Computed values

Crystal & Symmetry & Functional & Remark & Intraband plasma frequency ω$_p$ (isotropic average) [eV] & ħω_p,c [eV] & Orientationally averaged ρλ figure of merit [10⁻¹⁶ Ω m²] & c-axis resistivity–mean free path product [10⁻¹⁶ Ω m²] \\
\hline
Cu2 Ga2 Lu1 Zr1 & P-6m2, hexagonal & DFT-PBEsol & doubtful: two programs disagree under PBEsol & 3.483 & 3.760 & 13.92 & 10.17 \\